Computed values

Formula; Space group; Method; Wire-grid extinction ratio at 193 nm [dB]; Wire-grid transmittance at 193 nm [%]
InAl2N3; P63mc; Meep, on r2SCAN with the gap of HSE06; 24.6; 27